DFT results

Task: estimate the r²SCAN result for Sr2MgPt4Si3 (P-4m2).
Answer: (ρλ)_max (worst transport axis) 22.1 ×10⁻¹⁶ Ω m²

Q: What does r²SCAN give for CrB-type VB (Cmcm, #63)?
A: The ρ(300 K) is 10.0 μΩ cm.
Measurements on it find a resistivity of 35 μΩ cm (approximate).

Q: What does HSE give for a neutral Mn vacancy (V_Mn) (10-fold site) in BaSr2Mn2Si4O14 (C2, #5) (46-atom supercell, elemental reference states)?
A: The E_form is 7.99 eV.

Task: estimate the r²SCAN result for La3PtGa10 (Pmmm).
Answer: lanthanum 5d density of states at the Fermi energy per eV per lanthanum atom 0.53, lanthanum 4f density of states at the Fermi energy per eV per lanthanum atom 0.080, platinum 5d density of states at the Fermi energy per eV per platinum atom 0.084, gallium 4s density of states at the Fermi energy per eV per gallium atom 0.031 and gallium 4p density of states at the Fermi energy per eV per gallium atom 0.18

Q: What does r2SCAN with HSE06 band edges give for Sn on InAlP2(001) (remark: this method failed a lab check: a barrier's change between two contacts on one III–V crystal; this method failed a lab check: a barrier's change between two nitrides or other such compounds on Si or Ge)?
A: The n-type barrier height is 0.831 eV and the p-type barrier height is 1.40 eV.

Q: What does r²SCAN give for Sc3HfRh4 (R-3m, #166)?
A: The C11 is 218 GPa, the C12 is 140 GPa, the C13 is 118 GPa, the C33 is 238 GPa, the C44 is 25.5 GPa and the C14 is -23.8 GPa.

Task: estimate the r²SCAN result for Hf-site Nb (Nb_Hf) in HfPd4Al3 (R-3m, #166) (substituted fraction x = 1/4).
Answer: DOS near EF (about ±0.4 eV) 0.462 states/eV per atom

Q: What does r2SCAN+rVV10 give for Na5AsS4Cl2 (Amm2, #38)?
A: The magnitude of the Cl quadrupole coupling constant is 3.38 MHz and the max. NQR freq. (Cl) is 1.91 MHz.

Task: estimate the r2SCAN+U+rVV10 result for Na6VBr8 (Fm-3m, #225).
Answer: formation energy -1.67 eV per atom

Q: What does r²SCAN give for BaHfP2 (R-3m, #166)?
A: The NN Hf–P separation is 2.69 Å and the NN Ba–P separation is 3.18 Å.

Q: What does r²SCAN give for MgP (P42/mnm)?
A: The EFG Vzz (Mg) is -0.56 ×10²¹ V/m², the quadrupole asymmetry parameter for magnesium is 0.00, the magnitude of the Mg quadrupole coupling constant is 2.69 MHz, the max. NQR freq. (Mg) is 0.808 MHz, the EFG Vzz (P) is 11.1 ×10²¹ V/m² and the quadrupole asymmetry parameter for phosphorus is 0.05.

Q: What does r2SCAN+rVV10 give for a film of MoP(10-10) (P-6m2) on Bi4Si3O12(100) (I-43d)?
A: The shortest interatomic distance across the interface is 1.62 Å and the interface dipole potential is 0.86 eV.

Q: What does HSE give for Ca5Co2Sc2O12 (C2, #5)?
A: The maximum absolute local magnetic moment on Co (atomic-sphere integration) is 1.03 μ_B.

Q: What does r2SCAN+rVV10 give for K2ZrBr4Cl2 (C2/m, #12)?
A: The hull distance is 7 meV/atom, the cohesive energy per atom is 3.80 eV per atom and the ρ is 3.41 g/cm^3.

Task: estimate the HSE06+SOC result for conduction electrons in Cd2Sn2As3P (C2, #5).
Answer: (S²σ/τ)_max at T = 300 K 0.77 ×10¹⁰ W/(m K² s), (S²σ/τ)_max at T = 600 K 2.1 ×10¹⁰ W/(m K² s) and (S²σ/τ)_max at T = 900 K 4.0 ×10¹⁰ W/(m K² s)

Task: estimate the r2SCAN+rVV10 result for ordered Mg0.75Cd0.25Cl2 (R-3m, #166).
Answer: formation energy -2.02 eV per atom